{"formula": "SiGe(110) (F-43m) covered by SnO2(110) (P42/mnm)", "xc": "r²SCAN+rVV10", "work of separation [J/m²]": 2.27, "shortest distance across [Å]": 1.68, "interface dipole [eV]": 0.86}